compound, space group, functional, result, experiment
Ag7Au3Zn, P3m1, DFT-r2SCAN, formation energy relative to the convex hull 87 meV atom⁻¹; E_coh 2.90 eV per atom; electronic density of states at the Fermi level N(EF) 0.21 per eV per atom; bare linear specific-heat coefficient γb 5.5 mJ/(mol K²); mass density 11.85 g/cm3; heat of formation with spin-orbit effects included -0.003 eV per atom, -
AlAg2, Cm, DFT-r2SCAN, formation energy relative to the convex hull 13 meV atom⁻¹; E_coh 3.15 eV per atom; electronic density of states at the Fermi level N(EF) 0.25 per eV per atom; bare linear specific-heat coefficient γb 1.77 mJ/(mol K²); mass density 8.10 g/cm3, "AlAg2 (Mg type (hP2), P63/mmc): density 8.12 g/cm³"
Nb5Ge3, I4/mcm, DFT-r2SCAN, formation energy relative to the convex hull 0.0 meV atom⁻¹; E_coh 6.03 eV per atom; electronic density of states at the Fermi level N(EF) 0.41 per eV per atom; bare linear specific-heat coefficient γb 7.76 mJ/(mol K²); mass density 8.43 g/cm3, "density 8.55 g/cm³ (W5Si3 type, X-ray density)"
Al2CuFe, P4/mmm, DFT-r2SCAN, formation energy relative to the convex hull 0.0 meV atom⁻¹; E_coh 4.19 eV per atom; electronic density of states at the Fermi level N(EF) 0.27 per eV per atom; bare linear specific-heat coefficient γb 2.52 mJ/(mol K²); mass density 5.81 g/cm3, -
Al3Cu4, R-3, DFT-r2SCAN, formation energy relative to the convex hull 24 meV atom⁻¹; E_coh 3.98 eV per atom; electronic density of states at the Fermi level N(EF) 0.15 per eV per atom; bare linear specific-heat coefficient γb 2.45 mJ/(mol K²); mass density 6.30 g/cm3, Al3Cu4 (ζ): density 5.6 g/cm³
Sr2Ni3CuSi2, P3m1, DFT-r2SCAN, formation energy relative to the convex hull 8 meV atom⁻¹; E_coh 4.30 eV per atom; electronic density of states at the Fermi level N(EF) 0.47 per eV per atom; bare linear specific-heat coefficient γb 8.96 mJ/(mol K²); mass density 5.27 g/cm3, -
VMn2Se6, C2/m, r²SCAN+rVV10, formation energy relative to the convex hull 17 meV atom⁻¹; E_coh 3.84 eV per atom; electronic density of states at the Fermi level N(EF) 0.34 per eV per atom; bare linear specific-heat coefficient γb 7.20 mJ/(mol K²); mass density 5.47 g/cm3, -
cubic inverse Heusler SnRhMn2, -, DFT-r2SCAN, formation energy relative to the convex hull 32 meV atom⁻¹; E_coh 4.11 eV per atom; electronic density of states at the Fermi level N(EF) 0.39 per eV per atom; bare linear specific-heat coefficient γb 3.72 mJ/(mol K²); mass density 8.73 g/cm3; heat of formation with spin-orbit effects included -0.313 eV per atom, -
AgZr7, Fm-3m, DFT-r2SCAN, formation energy relative to the convex hull 142 meV atom⁻¹; E_coh 5.23 eV per atom; electronic density of states at the Fermi level N(EF) 1.75 per eV per atom; bare linear specific-heat coefficient γb 32.96 mJ/(mol K²); mass density 6.92 g/cm3, -
Bi2Mg6N, Fm-3m, DFT-r2SCAN, formation energy relative to the convex hull 82 meV atom⁻¹; E_coh 2.54 eV per atom; electronic density of states at the Fermi level N(EF) 0.26 per eV per atom; bare linear specific-heat coefficient γb 5.49 mJ/(mol K²); mass density 5.21 g/cm3; heat of formation with spin-orbit effects included -0.339 eV per atom, -
CaBa14Na14N6, Fm-3m, DFT-r2SCAN, formation energy relative to the convex hull 0.0 meV atom⁻¹; E_coh 2.49 eV per atom; electronic density of states at the Fermi level N(EF) 0.53 per eV per atom; bare linear specific-heat coefficient γb 43.8 mJ/(mol K²); mass density 2.71 g/cm3, -
ordered Ta0.5Nb0.5Sb2, Cm, DFT-r2SCAN, formation energy relative to the convex hull 0.0 meV atom⁻¹; E_coh 4.34 eV per atom; electronic density of states at the Fermi level N(EF) 0.11 per eV per atom; bare linear specific-heat coefficient γb 0.81 mJ/(mol K²); mass density 9.23 g/cm3; heat of formation with spin-orbit effects included -0.249 eV per atom, -
Pd2Ca3Sb2, Pbcm, DFT-r2SCAN, formation energy relative to the convex hull 6 meV atom⁻¹; E_coh 3.83 eV per atom; electronic density of states at the Fermi level N(EF) 0.19 per eV per atom; bare linear specific-heat coefficient γb 3.15 mJ/(mol K²); mass density 5.62 g/cm3; heat of formation with spin-orbit effects included -1.034 eV per atom, -
Ni6SiTe2, I4mm, DFT-r2SCAN, formation energy relative to the convex hull 54 meV atom⁻¹; E_coh 4.38 eV per atom; electronic density of states at the Fermi level N(EF) 0.55 per eV per atom; bare linear specific-heat coefficient γb 11.61 mJ/(mol K²); mass density 8.31 g/cm3; heat of formation with spin-orbit effects included -0.245 eV per atom, -
In5Ag6Mg, C2/m, DFT-r2SCAN, formation energy relative to the convex hull 80 meV atom⁻¹; E_coh 2.59 eV per atom; electronic density of states at the Fermi level N(EF) 0.35 per eV per atom; bare linear specific-heat coefficient γb 9.8 mJ/(mol K²); mass density 8.54 g/cm3, -
SrAu8Bi3, R3m, DFT-r2SCAN, formation energy relative to the convex hull 37 meV atom⁻¹; E_coh 3.21 eV per atom; electronic density of states at the Fermi level N(EF) 0.26 per eV per atom; bare linear specific-heat coefficient γb 7.4 mJ/(mol K²); mass density 14.45 g/cm3; heat of formation with spin-orbit effects included -0.190 eV per atom, -
Sn2TiCuSe5, Cmc21, r²SCAN+rVV10, formation energy relative to the convex hull 61 meV atom⁻¹; E_coh 3.93 eV per atom; electronic density of states at the Fermi level N(EF) 0.20 per eV per atom; bare linear specific-heat coefficient γb 4.14 mJ/(mol K²); mass density 5.91 g/cm3; heat of formation with spin-orbit effects included -0.646 eV per atom, -
RhMoP, Pnma, DFT-r2SCAN, formation energy relative to the convex hull 16 meV atom⁻¹; E_coh 5.46 eV per atom; electronic density of states at the Fermi level N(EF) 0.34 per eV per atom; bare linear specific-heat coefficient γb 2.37 mJ/(mol K²); mass density 9.39 g/cm3, -
NiY2As, Amm2, DFT-r2SCAN, formation energy relative to the convex hull 91 meV atom⁻¹; E_coh 4.95 eV per atom; electronic density of states at the Fermi level N(EF) 0.53 per eV per atom; bare linear specific-heat coefficient γb 4.96 mJ/(mol K²); mass density 6.06 g/cm3, -
Co6Nb4Ta3, R-3m, DFT-r2SCAN, formation energy relative to the convex hull 34 meV atom⁻¹; E_coh 6.12 eV per atom; electronic density of states at the Fermi level N(EF) 0.92 per eV per atom; bare linear specific-heat coefficient γb 28.1 mJ/(mol K²); mass density 11.34 g/cm3; heat of formation with spin-orbit effects included -0.127 eV per atom, -
ReAgBr6, R-3, r²SCAN+rVV10, formation energy relative to the convex hull 8 meV atom⁻¹; E_coh 2.88 eV per atom; electronic density of states at the Fermi level N(EF) 0.43 per eV per atom; bare linear specific-heat coefficient γb 8.08 mJ/(mol K²); mass density 6.01 g/cm3; heat of formation with spin-orbit effects included -0.367 eV per atom, -
Ru3V5, Cmmm, DFT-r2SCAN, formation energy relative to the convex hull 0.0 meV atom⁻¹; E_coh 5.65 eV per atom; electronic density of states at the Fermi level N(EF) 0.64 per eV per atom; bare linear specific-heat coefficient γb 12.16 mJ/(mol K²); mass density 8.75 g/cm3, -
Al2Au2AgSc, P-3m1, DFT-r2SCAN, formation energy relative to the convex hull 39 meV atom⁻¹; E_coh 4.03 eV per atom; electronic density of states at the Fermi level N(EF) 0.43 per eV per atom; bare linear specific-heat coefficient γb 6.12 mJ/(mol K²); mass density 9.58 g/cm3; heat of formation with spin-orbit effects included -0.567 eV per atom, -
ordered Sr1.5Ca0.5Zn, P4/mmm, DFT-r2SCAN, formation energy relative to the convex hull 45 meV atom⁻¹; E_coh 1.85 eV per atom; electronic density of states at the Fermi level N(EF) 0.84 per eV per atom; bare linear specific-heat coefficient γb 5.97 mJ/(mol K²); mass density 3.37 g/cm3, -
Ti3Fe2Zn3, P-62m, DFT-r2SCAN, formation energy relative to the convex hull 125 meV atom⁻¹; E_coh 3.61 eV per atom; electronic density of states at the Fermi level N(EF) 0.72 per eV per atom; bare linear specific-heat coefficient γb 13.60 mJ/(mol K²); mass density 6.44 g/cm3, -
Ag5Y4La, P4/mmm, DFT-r2SCAN, formation energy relative to the convex hull 3 meV atom⁻¹; E_coh 3.79 eV per atom; electronic density of states at the Fermi level N(EF) 0.62 per eV per atom; bare linear specific-heat coefficient γb 14.5 mJ/(mol K²); mass density 6.99 g/cm3, -
Ba2CuSnS5, Cmc21, r²SCAN+rVV10, formation energy relative to the convex hull 86 meV atom⁻¹; E_coh 4.35 eV per atom; electronic density of states at the Fermi level N(EF) 0.31 per eV per atom; bare linear specific-heat coefficient γb 6.48 mJ/(mol K²); mass density 4.55 g/cm3; heat of formation with spin-orbit effects included -1.305 eV per atom, -
AgY2O2, I4/mmm, DFT-r2SCAN, formation energy relative to the convex hull 41 meV atom⁻¹; E_coh 6.00 eV per atom; electronic density of states at the Fermi level N(EF) 0.17 per eV per atom; bare linear specific-heat coefficient γb 2.05 mJ/(mol K²); mass density 5.80 g/cm3, -
Y2AlSe, Cmcm, DFT-r2SCAN, formation energy relative to the convex hull 0.0 meV atom⁻¹; E_coh 4.89 eV per atom; electronic density of states at the Fermi level N(EF) 0.42 per eV per atom; bare linear specific-heat coefficient γb 3.96 mJ/(mol K²); mass density 4.78 g/cm3, -
Ru6UP4, P-6m2, DFT-r2SCAN, formation energy relative to the convex hull 0.0 meV atom⁻¹; E_coh 5.93 eV per atom; electronic density of states at the Fermi level N(EF) 0.63 per eV per atom; bare linear specific-heat coefficient γb 16.4 mJ/(mol K²); mass density 10.47 g/cm3; heat of formation with spin-orbit effects included -0.767 eV per atom, -
Al9Rh2La3, Immm, DFT-r2SCAN, formation energy relative to the convex hull 77 meV atom⁻¹; E_coh 4.58 eV per atom; electronic density of states at the Fermi level N(EF) 0.40 per eV per atom; bare linear specific-heat coefficient γb 13.2 mJ/(mol K²); mass density 5.13 g/cm3, -
ZnAu2Sr5, I4/mcm, DFT-r2SCAN, formation energy relative to the convex hull 7 meV atom⁻¹; E_coh 2.65 eV per atom; electronic density of states at the Fermi level N(EF) 0.55 per eV per atom; bare linear specific-heat coefficient γb 10.40 mJ/(mol K²); mass density 5.40 g/cm3; heat of formation with spin-orbit effects included -0.490 eV per atom, -